Mg2Zr3In3 (C222) / MACE-MPA-0 (machine-learned potential) / unit cell volume: 357.2 Å³ / number of formula units Z: 2 / volume per atom: 22.33 Å³
PZT 50/50 (No. 123) / WC / unit cell volume (10 atoms): 132.6 Å³ / volume per atom: 13.26 Å³